According to r2SCAN, trigonal KSn₂F₅ [P3, No. 143] has a theoretical bandgap of 3.28 eV.